Simulation summary

Sc6PtZn3 (P21/m) by DFT (r2SCAN) -> ΔE_hull 75 meV atom⁻¹, cohesive energy (E_coh) 3.92 eV per atom, DOS at the Fermi level 0.66 per eV per atom, bare linear specific-heat coefficient γb 15.4 mJ/(mol K²), mass density 5.66 g/cc, ΔEf with SOC -0.488 eV per atom
intermetallic YCu₃Al₂ (Cmmm) by DFT (r2SCAN) -> ΔE_hull 0.0 meV atom⁻¹, cohesive energy (E_coh) 4.28 eV per atom, DOS at the Fermi level 0.38 per eV per atom, bare linear specific-heat coefficient γb 5.28 mJ/(mol K²), mass density 5.89 g/cc
Au4InBi2Sb (I4/mmm) by r²SCAN+rVV10 -> ΔE_hull 63 meV atom⁻¹, cohesive energy (E_coh) 3.25 eV per atom, DOS at the Fermi level 0.46 per eV per atom, bare linear specific-heat coefficient γb 8.72 mJ/(mol K²), mass density 12.53 g/cc, ΔEf with SOC 0.012 eV per atom
intermetallic Sc₆NiRh₂ (Fmmm) by DFT (r2SCAN) -> ΔE_hull 67 meV atom⁻¹, cohesive energy (E_coh) 4.95 eV per atom, DOS at the Fermi level 0.72 per eV per atom, bare linear specific-heat coefficient γb 15.30 mJ/(mol K²), mass density 5.14 g/cc